Calculated properties

Calculations on LiPF6 in R-3 (+2% (0001) biaxial strain) with PBE yield a static dielectric constant of 6.9.
Calculations on Ba4F4BrClI2 in I4mm with PBEsol yield a static dielectric constant of 9.4.
Calculations on cesium indium oxide (CsInO2) in P63/mmc with PBEsol yield a static dielectric constant of 12.9.
With r2SCAN, we obtain for LuCuS2 in P3m1 a static dielectric constant of 14.0.
Calculations on neodymium zirconium oxide (Nd2Zr2O7) in Fd-3m with r2SCAN yield a static dielectric constant of 33.3. Experiment gives Nd2Zr2O7 (Fd-3m) a static permittivity of 23.4 (ceramic).
Calculations on tetragonal ZrOS (under uniaxial strain of +2% in the [110] direction) with PBEsol (remark: doubtful) yield a static dielectric constant of 22.2.
Calculations on c-ZrO2 with PBE yield a static dielectric constant of 48.3. Experiment gives it a static permittivity of 29.3 (cubic).
With r2SCAN+rVV10, we obtain for KGe5As5P2 in C2/m a static dielectric constant of 12.8.
Calculations on TiCs2Cl3Br3 in R3m (under 3 GPa) with PBEsol yield a static dielectric constant of 7.6.
Calculations on ThZnSbP in P3m1 with HSE06 yield a static dielectric constant of 24.7.
Calculations on mercury tantalum fluoride (HgTaF6) in C2/m with HSE06 yield a static dielectric constant of 6.2.
Calculations on akimotoite (MgSiO3) with LDA yield a static dielectric constant of 9.0. When MgSiO3 (phase not stated) is measured, the static permittivity is 6 (ceramic, at 1 MHz).
Calculations on MgIn2HfO6 in P-3m1 with PBEsol yield a static dielectric constant of 19.5.
Calculations on BaMg2F6 in P4/mmm with r2SCAN+rVV10 yield a static dielectric constant of 6.1.
With r2SCAN, we obtain for FrV3O12Te2 in P63 a static dielectric constant of 12.3.
With PBEsol, we obtain for vacancy-ordered double perovskite Cs2TeCl6 (under biaxial strain of +2% in the (001) plane, other dimensions fixed) a static dielectric constant of 7.9.